GaAl₂As₃ (Imm2, orthorhombic)
functional: SevenNet-l3i5+D3(BJ) (machine-learned potential)
cell volume V (12 atoms): 275.0 Å³

Sr₂BiVO₆ (Cmc2₁, orthorhombic)
functional: DFT-r2SCAN
unit cell volume (Z = 4): 661.2 Å³
volume per atom: 16.53 Å³

SrCuBi (Cmcm, orthorhombic)
functional: DFT-r2SCAN
volume of the unit cell: 332.3 Å³
number of formula units Z: 4

Cs₂UBr₆ (Fm3̄m, cubic)
functional: DFT-PBEsol
cell volume V (Z = 4): 1332 Å³